Computed values

sodium auride (NaAu) (Fd-3m) by r2SCAN -> D(E) averaged from about 0.2 eV below to about 0.2 eV above E_F 0.310 states/eV per atom, average v_F 7.277 10⁵ m/s, orientationally averaged unscreened plasma frequency 5.205 eV, direction-averaged ρλ 16.16 10⁻¹⁶ Ω m²